{"formula": "Fe2S3", "sg": "P-31c, trigonal", "xc": "PBEsol+SOC", "remark": "another spin order may be lower", "total moment μ_tot [μB per formula unit]": 1.66}
{"formula": "Li13Mg3Pd5Ge5Te3", "sg": "R3m, rhombohedral", "xc": "r²SCAN+rVV10", "magnetic moment per formula unit [μB]": 0.00}
{"formula": "ScRh2Sn", "sg": "Fm-3m, cubic", "xc": "DFT-PBE", "total spin moment [μB per formula unit]": 0.00}
{"formula": "Li2CoF5", "sg": "C2/c, monoclinic", "xc": "r²SCAN+U", "total magnetic moment [μB/formula unit]": 0.00}
{"formula": "BeMn3O4", "sg": "I-42m, tetragonal", "xc": "DFT-HSE06", "net magnetic moment [μB/formula unit]": 0.00}
{"formula": "Ti2MnAl", "sg": "F-43m, cubic", "xc": "DFT-PBE", "net moment per formula unit [μB]": 0.00}
{"formula": "Sr3Ni2GeSi3O15", "sg": "Cc, monoclinic", "xc": "DFT-r2SCAN", "total spin moment [μB per formula unit]": 1.21}
{"formula": "Nb3Ag5", "sg": "P2_1/m, monoclinic", "xc": "DFT-r2SCAN", "total spin moment [μB per formula unit]": 0.00}
{"formula": "FeGaAl", "sg": "Fdd2, orthorhombic", "xc": "DFT-r2SCAN", "magnetic moment [μB/formula unit]": 0.00}
{"formula": "SrLaMnSbO6", "sg": "Pc, monoclinic", "xc": "DFT-HSE06", "magnetic moment per formula unit [μB]": 0.00}
{"formula": "La3Rh4Ge16", "sg": "I4/mmm, tetragonal", "xc": "DFT-r2SCAN", "magnetic moment per formula unit [μB]": 0.00}
{"formula": "MnRu3Al4", "sg": "I4/mmm", "xc": "DFT-r2SCAN", "total magnetic moment [μB per formula unit]": 0.00}
{"formula": "GdRu2Si", "sg": "Cmcm, orthorhombic", "xc": "DFT-r2SCAN", "remark": "the magnetic order is undecided", "magnetic moment [μB per formula unit]": 6.7}
{"formula": "Cu2TiTe3", "sg": "C2/m, monoclinic", "xc": "DFT-r2SCAN", "total magnetic moment [μB per formula unit]": 0.00}
{"formula": "Rh3Ni2Cu", "sg": "P3m1, trigonal", "xc": "vdW-DF", "remark": "another spin order may be lower", "total moment μ_tot [μB per formula unit]": 2.40}
{"formula": "Ti8N7", "sg": "P4/mmm, tetragonal", "xc": "DFT-r2SCAN", "remark": "the magnetic order is undecided", "magnetic moment [μB/formula unit]": 0.36}
{"formula": "NbFeSb", "sg": "F-43m, cubic", "xc": "DFT-r2SCAN", "magnetic moment [μB per formula unit]": 0.00}
{"formula": "FeCo3Zn4", "sg": "P4/mmm, tetragonal", "xc": "DFT-PBEsol", "remark": "another spin order may be lower", "total magnetization per formula unit [μB]": 5.54}
{"formula": "Al3B", "sg": "Cmcm, orthorhombic", "xc": "DFT-r2SCAN", "net moment per formula unit [μB]": 0.00}
{"formula": "LaBiTe", "sg": "P4/nmm, tetragonal", "xc": "r²SCAN+D4", "net moment [μB/formula unit]": 0.00}
{"formula": "NaLiF2", "sg": "P4/mmm, tetragonal", "xc": "DFT-r2SCAN", "total spin moment [μB per formula unit]": 0.00}
{"formula": "CsY3Cu2Te6", "sg": "C2/m, monoclinic", "xc": "DFT-r2SCAN", "total spin moment [μB/formula unit]": 0.00}
{"formula": "Ba4Rh3O10", "sg": "P2_1/c, monoclinic", "xc": "DFT-r2SCAN", "net moment [μB/formula unit]": 3.00}
{"formula": "Ag2Cu2O3", "sg": "I4_1/amd, tetragonal", "xc": "DFT-r2SCAN", "total magnetization per formula unit [μB]": 0.00}
{"formula": "Sc3SiC", "sg": "P4/mbm, tetragonal", "xc": "DFT-r2SCAN", "magnetic moment [μB per formula unit]": 0.00}
{"formula": "Na2GaAlS4", "sg": "I-42m, tetragonal", "xc": "DFT-r2SCAN", "net moment per formula unit [μB]": 0.00}
{"formula": "MnNi", "sg": "P4/mmm, tetragonal", "xc": "revTPSS", "remark": "in its own antiferromagnetic order", "magnetic moment per formula unit [μB]": 0.00}
{"formula": "Cu2NiSe3", "sg": "P-6m2", "xc": "PBE+rVV10L", "remark": "another spin order may be lower", "total magnetic moment [μB per formula unit]": 0.65}
{"formula": "KTi2W3In2", "sg": "P4/nmm, tetragonal", "xc": "r²SCAN+rVV10", "total spin moment [μB per formula unit]": 0.00}
{"formula": "Mg4VO5", "sg": "R-3m, rhombohedral", "xc": "r²SCANh", "total spin moment [μB per formula unit]": 0.00}
{"formula": "Fe2GaC", "sg": "C2/m, monoclinic", "xc": "DFT-HSE06", "remark": "not the ground state", "total spin moment per formula unit [μB]": 3.25}
{"formula": "TlGe2BO6", "sg": "I4_1/a, tetragonal", "xc": "DFT-r2SCAN", "total spin moment [μB per formula unit]": 0.00}